Computed values

compound & space group & functional & result \\
\hline
BaMn(BO3)2 & R-3 & HSE06 & maximum absolute site-projected moment within Mn spheres 2.65 μ_B \\
CaCuF4 & Pnc2 & HSE06 & maximum absolute site-projected moment within Cu spheres 0.82 μ_B \\
Na2AuF8 & C2/m & HSE06 & maximum absolute site-projected moment within F spheres 0.48 μ_B \\
Sr3CoFe2O9 & C2/m & HSE06 & maximum absolute site-projected moment within Fe spheres 3.37 μ_B; maximum absolute site-projected moment within Co spheres 2.70 μ_B; maximum absolute site-projected moment within O spheres 0.22 μ_B \\